With HSE06 + spin-orbit coupling, we obtain for hole-type charge carriers in silver aluminum diselenide (AgAlSe₂) in P4₂/m a S (300 K, doping 1e+18 cm⁻³) of 513 uV/K, a S (300 K, doping 1e+19 cm⁻³) of 316 uV/K, a S (300 K, doping 1e+20 cm⁻³) of 139 uV/K and a S (300 K, doping 1e+21 cm⁻³) of 35 uV/K. With HSE06 + spin-orbit coupling, we obtain for hole-type charge carriers in Cd₂TeS in R3m a maximum power factor divided by relaxation time at room temperature of 4.9 ×10¹⁰ W/(m K² s), a maximum power factor divided by relaxation time at 600 K of 11 ×10¹⁰ W/(m K² s) and a maximum power factor divided by relaxation time at 900 K of 17 ×10¹⁰ W/(m K² s). Calculations on Cd₅Se₃Te₂ in R3̄m with r2SCAN meta-GGA yield a density of states within about 0.2 eV of the Fermi energy of 0.198 states/eV per atom. Calculations on Ga₃Au₄MgLa₂ in P4̄m2 with r2SCAN meta-GGA yield a B0 of 91 GPa. Calculations on cubic Si(110) grown on orthorhombic LaFeO₃(100) with r²SCAN+rVV10 with HSE06 band edges yield a band offset VBM(Si) − VBM(LaFeO₃) of 2.31 eV and a band offset CBM(Si) − CBM(LaFeO₃) of -0.233 eV. With r2SCAN meta-GGA, we obtain for GaAl3N2Bi2 in Cmm2 a wavenumber of the lowest-lying optical phonon at the Brillouin zone centre (negative if imaginary) of -92.27 cm⁻¹. Calculations on CrNiBiO₅ in P1̄ with r²SCAN+U yield a principal component of the electric field gradient at the bismuth site of -68.5 ×10²¹ V/m², an EFG asymmetry parameter η at the Bi site of 0.33, an absolute value of the nuclear quadrupole coupling constant of bismuth of 699 MHz, a frequency of the uppermost Bi NQR line of 115 MHz, a principal component of the electric field gradient at the nickel site of 1.48 ×10²¹ V/m² and an EFG asymmetry parameter η at the Ni site of 0.27. With r²SCAN+rVV10, we obtain for Tl3UGe2Se6 in C2/m a spacing between the uppermost valence band and the next one of like spin of 0.02 eV. With r²SCAN + spin-orbit coupling, we obtain for negative charge carriers (e⁻) in Mg₂BaO₃ in Immm a maximum power factor divided by relaxation time at room temperature of 3.7 ×10¹⁰ W/(m K² s), a maximum power factor divided by relaxation time at 600 K of 12 ×10¹⁰ W/(m K² s) and a maximum power factor divided by relaxation time at 900 K of 24 ×10¹⁰ W/(m K² s). With r2SCAN meta-GGA, we obtain for AuFe₄Nb in F4̄3m a Nb 4d electron count per atom (filled states) of 4.4, an occupied Nb 4d band center relative to the Fermi level of -2.60 eV, a Fe 3d electron count per atom (filled states) of 6.8, an occupied Fe 3d band center relative to the Fermi level of -2.61 eV, an Au 5d electron count per atom (filled states) of 9.6 and an occupied Au 5d band center relative to the Fermi level of -5.37 eV. With r²SCAN shifted to the HSE06 gap, we obtain for PaNiPb₂S₅ in Cmc2₁ a calculated absorption edge offset above Eg of 0.06 eV, a direct absorption coefficient at 589 nm of 2.2 per μm and a η_max of an ideal 0.5 μm thick solar cell (direct transitions only) of 27.6 %. Calculations on La3IrGe3 in C2/m with r2SCAN meta-GGA yield an ωp of 2.09 eV, a r.m.s. Fermi speed of 2.45 ×10⁵ m/s, a ρλ of 33.0 ×10⁻¹⁶ Ω m², a ħω_p,min of 1.58 eV, an ωp,max of 2.47 eV and a resistivity scaling figure of merit ρλ for the best axis of 26.8 ×10⁻¹⁶ Ω m². With r2SCAN meta-GGA, we obtain for HfZr₄SiN₂ in P6̄m2 (-1.2% (0001) biaxial strain) a cell length a of 3.211 Å, a lattice parameter c of 14.69 Å, a ρ of 7.589 g cm⁻³, a ⟨dNN⟩ of 2.453 Å, a shortest bond length from N to its first coordination sphere of 2.268 Å and a maximum first-shell bond length around nitrogen of 2.269 Å. With r2SCAN meta-GGA, we obtain for MgBa₂B₂S₆ in R3̄m a valence-band hole effective mass within the ab plane of 0.42 m_0 and a m*h,∥c of 2.7 m_0. Calculations on PdTa₂Ti in P4mm with r2SCAN meta-GGA yield a Fermi-level density of states g(EF) in the presence of SOC of 0.79 per eV per atom. With r2SCAN meta-GGA, we obtain for the (001) surface of MgIr3Ge2 in Pnma (remark: on (001), O next to Mg, H to Ir) a r2SCAN activation energy for dissociation of adsorbed H₂O of 0.37 eV and a TS energy for H₂O bond scission calculated with the r2SCAN meta-GGA of -0.49 eV. With r2SCAN meta-GGA, we obtain for Ga₈As₅Sb₃ in R3m a ρ of 5.384 g cm⁻³, a ⟨dNN⟩ of 2.494 Å, a cell length a of 4.136 Å and a Ga-site bond length averaged over the 4 nearest neighbours of 2.534 Å. With r2SCAN meta-GGA, we obtain for L21 InCu₂Sm a stiffness matrix element C11 of 141 GPa, a stiffness matrix element C12 of 65.7 GPa and a stiffness matrix element C44 of 40.2 GPa. With r2SCAN meta-GGA, we obtain for a neutral Mn vacancy in MnNaRb₂H₆ in P3̄m1 (simulation box of 60 atoms) (remark: doubtful: differences from other cells or methods may come from unequal k-meshes, smearings or other settings) a largest local spin magnetic moment μ_spin of 2.570 μ_B. With HSE06+BSE, we obtain for AgBC₄P₄ in P4̄3m a binding energy Eb of the lowest-energy direct exciton of 1.491 eV and an E_opt (first bright exciton) of 2.902 eV. Calculations on negative charge carriers (e⁻) in BiLuO₄ in C2/c with r²SCAN + spin-orbit coupling (remark: The undoped crystal's own electrons and holes change the coefficient by 10 μV/K or more up to 10¹⁸ per cm³ at 900 K, and the second set's often at heavier doping and lower temperature too. Those values hang on the gap, and on giving electrons and holes the same relaxation time. r2SCAN usually makes a gap too narrow. HSE06 gives these bands a gap of 2.07 eV) yield a S (600 K, doping 1e+18 cm⁻³) of -436 uV/K, a S (600 K, doping 1e+19 cm⁻³) of -244 uV/K and a S (600 K, doping 1e+20 cm⁻³) of -92 uV/K. With linear response in r²SCAN, we obtain for AuPd₈Ge₂ in C2/m an electron-phonon coupling constant of 0.21. With GGA-PBEsol, we obtain for GaZnCu₂Y₄ in R3̄m a density of states within about 0.2 eV of the Fermi energy of 0.941 states/eV per atom, a polycrystalline shear modulus in the Voigt-Reuss-Hill approximation of 32.20 GPa, a Young's modulus (Voigt–Reuss–Hill average) of 84.24 GPa, an elastic stiffness coefficient c11 of 121.2 GPa, an elastic stiffness coefficient c12 of 52.33 GPa and an elastic stiffness coefficient c13 of 47.67 GPa. Calculations on Sn₄AgIr₂ in R3̄m with r2SCAN meta-GGA yield an interband imaginary permittivity ε″ at 3 eV of 12 and an interband imaginary permittivity ε″ at 5 eV of 7.9.